First-principles data

Compound; Space group; Theory; Result
CaCu2Au3; P6/mmm; r²SCAN; "conventional cell volume 110.5 Å³; number of formula units Z 1"
Li5SbO5; C2/m; PBEsol; "volume of the conventional unit cell 214.1 Å³; number of formula units Z 2"
CaMgGe; P4/nmm; PBEsol; "unit cell volume 139.1 Å³; number of atoms in the cell 6"
Zr3FeN; Cmcm; r²SCAN; unit cell volume (20 atoms) 328.0 Å³
CaLaCuTe3; P21/m; MACE-MPA-0 (machine-learned potential); unit-cell volume (Z = 2) 383.9 Å³
K2BaSiO4; I4/mcm; r²SCAN; "volume of the conventional unit cell 533.8 Å³; number of formula units Z 4"
LaYCuS4; I4mm; PBEsol; unit cell volume (14 atoms) 276.6 Å³
MgHg3SeTe3; R3m; PET-OMat-S (machine-learned potential); "unit cell volume (hexagonal axes) 834.3 Å³; number of atoms in the cell 24"
Cu2Zn3; R-3m; PBEsol; "cell volume V (hexagonal axes) 188.7 Å³; number of formula units Z 3"
BaCaNb2O6; P4/mmm; PBEsol; cell volume (10 atoms) 130.6 Å³
InSb7; Im-3m; PBE; "cell volume V 436.7 Å³; number of formula units Z 2; volume per atom 27.29 Å³"
CoFe5O8; Pmna; r²SCAN+U; "unit cell volume 298.2 Å³; number of atoms in the cell 28"
Sr3PtTe4; R-3m; r²SCAN; "unit cell volume (hexagonal axes) 789.4 Å³; number of atoms in the cell 24"
BeTe; F-43m; SCAN; "volume of the conventional unit cell 179.3 Å³; number of atoms in the cell 8"
galena (PbS); Fm-3m; SevenNet-0 (machine-learned potential); "conventional cell volume 217.1 Å³; number of atoms in the cell 8; volume per atom 27.14 Å³"
Hf4Ga3Al; Pmm2; PBEsol; "unit cell volume 146.6 Å³; number of formula units Z 1; volume per atom 18.32 Å³"
ZrAlMo4N6; P-3m1; SevenNet-0 (machine-learned potential); unit-cell volume (Z = 1) 124.2 Å³
K2TiSi3O9; R3; r²SCAN; volume of the unit cell (hexagonal axes, 90 atoms) 1292 Å³
In2Ga2P3As; Pm; GFN1-xTB (tight binding); "unit cell volume 194.0 Å³; number of formula units Z 1; volume per atom 24.25 Å³"
Na2AgSb; Cmcm; r²SCAN; "unit cell volume 420.2 Å³; number of formula units Z 4"
Co2NiSi6; I4/mmm; PET-OMat-S (machine-learned potential); "unit-cell volume 231.8 Å³; number of formula units Z 2; volume per atom 12.88 Å³"
GeSiO4; P21/c; PBEsol; volume of the unit cell (12 atoms) 103.5 Å³
C54 titanium digermanide; Fddd; PBEsol; "volume of the conventional unit cell 372.1 Å³; number of formula units Z 8"
Pd8Ag; I4/mmm; r²SCAN; "unit-cell volume 273.9 Å³; number of formula units Z 2"